First-principles data

formula; space group; functional; result
monoclinic AuAg2F6; No. 14; r²SCAN; "magnitude of the spin contribution to the silver magnetic moment in the presence of SOC 0.30 Bohr magnetons; total spin magnetic moment with spin-orbit coupling 0.97 μB per formula unit"
Ti3GeC2 MAX phase; -; PBE0; "elastic constant C33 367 GPa; elastic constant C44 151 GPa; elastic constant C66 133 GPa"